Computed values

Task: estimate the r2SCAN+rVV10 result for amorphous Hf46Al26La15Zr13 oxynitride with 34% N (remark: a learned potential made the glass).
Answer: Cahill-Pohl lower limit to the thermal conductivity at 300 K 0.93 W/mK, high-temperature k_min from the Cahill model 1.0 W/mK, longitudinal sound velocity 5.19 km s⁻¹ and shear-wave velocity V_S 2.68 km s⁻¹